Computed values

compound & symmetry & functional & average Bader volume of Hf [Å^3] & average Bader volume of Mn [Å^3] & average Bader volume of Co [Å^3] \\
\hline
Hf-Mn-Co compound Hf$_{3}$MnCo$_{2}$ & P4/mmm, no. 123 & r2SCAN meta-GGA & 14.1 & 17.0 & 17.5 \\